[DFT (r2SCAN)] Sc2Rh5Ga [Pbam]: E above hull = 22 meV atom⁻¹, cohesive energy per atom = 5.58 eV atom⁻¹, DOS at EF = 0.68 per eV per atom, unrenormalised electronic heat capacity coefficient = 12.88 mJ/(mol K²), theoretical density = 9.44 g/cm^3
[DFT (r2SCAN)] KBiP2S6 [P2_1]: S_vib at 50 K = 47 J/(mol K), S_vib at 100 K = 119 J/(mol K), S_vib at 200 K = 232 J/(mol K), S_vib at 298 K = 314 J/(mol K), S_vib at 600 K = 474 J/(mol K), S_vib at 1000 K = 599 J/(mol K)